Calculated properties

According to DFT-r2SCAN, MgCu4Ga [F-43m] has an avg. Bader charge (Mg) of 1.61 e, an avg. Bader charge (Cu) of -0.39 e and an avg. Bader charge (Ga) of -0.07 e.
According to DFT-r2SCAN, Ba3GeO5 [P4/ncc] has an avg. Bader charge (Ba) of 1.56 e, an avg. Bader charge (Ge) of 2.34 e and an avg. Bader charge (O) of -1.41 e.
At the r2SCAN+rVV10 level, orthorhombic NiPaS₅Sn₂ [Cmc2₁] shows an avg. Bader charge (Ni) of 0.50 e, an avg. Bader charge (Pa) of 2.24 e, an avg. Bader charge (Sn) of 1.10 e and an avg. Bader charge (S) of -0.99 e.
At the DFT-r2SCAN level, orthorhombic AsO₆TlW [Ima2] shows an avg. Bader charge (Tl) of 0.87 e, an avg. Bader charge (W) of 3.15 e, an avg. Bader charge (As) of 2.97 e and an avg. Bader charge (O) of -1.16 e.
According to DFT-r2SCAN, monoclinic CrGeS₃Tl [P2₁/m] has an avg. Bader charge (Tl) of 0.64 e, an avg. Bader charge (Cr) of 1.41 e, an avg. Bader charge (Ge) of 0.77 e and an avg. Bader charge (S) of -0.94 e.
At the r2SCAN+U level, triclinic MgO₁₀V₅ [P1] shows an avg. Bader charge (Mg) of 1.75 e, an avg. Bader charge (V) of 2.10 e and an avg. Bader charge (O) of -1.23 e.
At the DFT-r2SCAN level, tetragonal Ni₂Pt₃Rh [P4/mmm] shows an avg. Bader charge (Ni) of 0.44 e, an avg. Bader charge (Rh) of 0.20 e and an avg. Bader charge (Pt) of -0.36 e.
According to r2SCAN+rVV10, La2Pt2Bi [P4/mbm] has an avg. Bader charge (La) of 1.55 e, an avg. Bader charge (Pt) of -1.31 e and an avg. Bader charge (Bi) of -0.49 e.
At the DFT-r2SCAN level, CuZrVS4 [Imma] shows an avg. Bader charge (Cu) of 0.63 e, an avg. Bader charge (Zr) of 2.15 e, an avg. Bader charge (V) of 1.51 e and an avg. Bader charge (S) of -1.07 e.
According to DFT-r2SCAN, cubic magnesium phosphide (Mg₃P₂) [Ia3̄] has an avg. Bader charge (Mg) of 1.63 e and an avg. Bader charge (P) of -2.44 e.
According to DFT-r2SCAN, tetragonal CGeMgY₂ [P4/mmm] has an avg. Bader charge (Y) of 1.70 e, an avg. Bader charge (Mg) of 1.56 e, an avg. Bader charge (Ge) of -2.31 e and an avg. Bader charge (C) of -2.65 e.
At the DFT-r2SCAN level, monoclinic Ag₃As₂O₈ [P2₁/c] shows an avg. Bader charge (Ag) of 1.09 e, an avg. Bader charge (As) of 2.77 e and an avg. Bader charge (O) of -1.10 e.
According to DFT-r2SCAN, cubic GaNb₆V [Pm3̄] has an avg. Bader charge (Nb) of 0.15 e, an avg. Bader charge (V) of 0.14 e and an avg. Bader charge (Ga) of -1.02 e.
According to DFT-r2SCAN, hexagonal Bi₂MgZr₆ [P6̄2m] has an avg. Bader charge (Mg) of 1.31 e, an avg. Bader charge (Zr) of 0.39 e and an avg. Bader charge (Bi) of -1.71 e.
According to DFT-r2SCAN, SrNi3B [Imma] has an avg. Bader charge (Sr) of 1.34 e, an avg. Bader charge (Ni) of -0.31 e and an avg. Bader charge (B) of -0.40 e.
According to DFT-r2SCAN, monoclinic La₂NRu₂Sn₂ [C2/m] has an avg. Bader charge (La) of 1.51 e, an avg. Bader charge (Ru) of -0.41 e, an avg. Bader charge (Sn) of -0.45 e and an avg. Bader charge (N) of -1.28 e.
According to DFT-r2SCAN, cubic Cu₄HfPt [F4̄3m] has an avg. Bader charge (Hf) of 1.81 e, an avg. Bader charge (Pt) of -1.11 e and an avg. Bader charge (Cu) of -0.17 e.
At the DFT-r2SCAN level, tetragonal Ca₄Pb₃Tl [P4/mmm] shows an avg. Bader charge (Ca) of 1.33 e, an avg. Bader charge (Tl) of -1.26 e and an avg. Bader charge (Pb) of -1.36 e.
According to DFT-r2SCAN, orthorhombic Ga₂PtSc₆ [Immm] has an avg. Bader charge (Sc) of 1.20 e, an avg. Bader charge (Pt) of -3.23 e and an avg. Bader charge (Ga) of -1.97 e.
According to r2SCAN+rVV10, C20H24N8O6S6 [P-1] has an avg. Bader charge (C) of 0.13 e, an avg. Bader charge (H) of 0.30 e, an avg. Bader charge (O) of -1.41 e, an avg. Bader charge (N) of -1.13 e and an avg. Bader charge (S) of 1.30 e.
According to DFT-r2SCAN, tetragonal Al₄Au₃Ba₂Cu [P4̄m2] has an avg. Bader charge (Ba) of 1.25 e, an avg. Bader charge (Cu) of -0.87 e, an avg. Bader charge (Au) of -2.27 e and an avg. Bader charge (Al) of 1.29 e.
At the r2SCAN+rVV10 level, triclinic C₈H₇N₃O₂ [P1̄] shows an avg. Bader charge (C) of 0.58 e, an avg. Bader charge (H) of 0.10 e, an avg. Bader charge (O) of -1.19 e and an avg. Bader charge (N) of -0.98 e.
According to r2SCAN+rVV10, gamma-H₄IN has an avg. Bader charge (N) of -1.16 e, an avg. Bader charge (H) of 0.47 e and an avg. Bader charge (I) of -0.73 e.
According to DFT-r2SCAN, hexagonal Ga₃NbTi₅ [P6₃/mcm] has an avg. Bader charge (Ti) of 0.90 e, an avg. Bader charge (Nb) of 0.14 e and an avg. Bader charge (Ga) of -1.54 e.